Ag2PtIn [P4/mmm, No. 123]
functional: r2SCAN
electrons per atom (filled shells, In 5p): 2.3
band centre from the Fermi level (filled shells, In 5p): -4.05 eV

Ag3ZrSe4 [Pmm2, No. 25]
functional: r2SCAN
remark: doubtful: it includes the strain energy of another functional's geometry
energy relative to the Fmm2 order: 30.08 meV/atom